Calculated properties

At the DFT-r2SCAN level, HfTiSiGe (P2₁/m) shows a density of states within about 0.2 eV of the Fermi level of 0.367 states/eV per atom.

According to WC, Nb2MoAu (Fm-3m) has a density of states within about 0.2 eV of the Fermi level of 0.986 states/eV per atom and a mean Fermi velocity of 3.312 10⁵ m/s.

According to AM05, CuAg6Bi2 (P-62m) (on the lattice of CuAg6Sb2) (remark: doubtful: the k-mesh, or the interpolation on it, may be too coarse) has a density of states within about 0.2 eV of the Fermi level of 0.304 states/eV per atom.

At the DFT-PBEsol level, V₂CGe (P6₃/mmc) (+2.25% shear, axes [11̄00] and [112̄0]) shows a density of states within about 0.2 eV of the Fermi level of 0.652 states/eV per atom, an energy relative to the unstrained cell of 1.820 meV/atom and a shear stress of 2.195 GPa.

According to DFT-HSE06, YScInGa (F4̄3m) has a density of states within about 0.2 eV of the Fermi level of 0.415 states/eV per atom and a mean Fermi velocity of 4.641 10⁵ m/s.

At the PBEsol+SOC level, Hf4Fe3Pt (P4/mmm) shows a density of states within about 0.2 eV of the Fermi level of 0.569 states/eV per atom.

At the EV93 level, the Rh₅Zn₄Si (110) surface (P4/mmm) (6.2 Å thick layer) shows a density of states within about 0.2 eV of the Fermi level of 0.787 states/eV per atom.

At the DFT-PBEsol level, TiP-type HfAs (P63/mmc) (+1% biaxial strain in the (0001) plane) shows a density of states within about 0.2 eV of the Fermi level of 0.286 states/eV per atom, an energy relative to the unstrained cell of 2.078 meV/atom and a mean in-plane stress, positive in tension of 1.731 GPa.

At the DFT-HSE06 level, UNi₄Al (F4̄3m) (+3% equibiaxial strain in (001)) shows a density of states within about 0.2 eV of the Fermi level of 0.634 states/eV per atom, an energy relative to the unstrained cell of 14.95 meV/atom and a mean in-plane stress, positive in tension of 5.829 GPa.

According to MS1, Ti₅Co₃ (P4/mmm) (P = 12 GPa) has a density of states within about 0.2 eV of the Fermi level of 0.685 states/eV per atom, a spin polarisation near the Fermi level of 19.02 % and a largest spin moment on one atom of 1.173 μB.

According to TM, Rh₂Ga₂Ge (P3̄m1) (remark: doubtful: the cell isn't fully relaxed) has a density of states within about 0.2 eV of the Fermi level of 0.492 states/eV per atom.

At the DFT-PBEsol level, YPb₂ (Cmcm) (biaxially strained by +1.5% in the (100) plane, cell otherwise fixed) shows a density of states within about 0.2 eV of the Fermi level of 0.499 states/eV per atom, an energy relative to the unstrained cell of 4.880 meV/atom and a mean in-plane stress, positive in tension of 1.824 GPa.

According to rVV10, HfMoS₂Te₂ (P3m1) (remark: doubtful: the average over energy may be far from the value at the Fermi level itself, and can even change the other way) has a density of states within about 0.2 eV of the Fermi level of 0.450 states/eV per atom.

At the WC level, Au5In2Sn2 (P-3m1) (at 1 GPa) (remark: doubtful) shows a density of states within about 0.2 eV of the Fermi level of 0.329 states/eV per atom.

At the DFT-PBEsol level, Hf₆NiGe₂ (P6̄2m) (-0.5% axial strain in the [0001] direction) shows a density of states within about 0.2 eV of the Fermi level of 0.866 states/eV per atom, an energy relative to the unstrained cell of 0.143 meV/atom and a uniaxial stress, positive in tension of -0.531 GPa.

According to r²SCAN+rVV10, the (100) surface of NiS2 (Pnnm) (13.6 Å film) has a density of states within about 0.2 eV of the Fermi level of 0.762 states/eV per atom.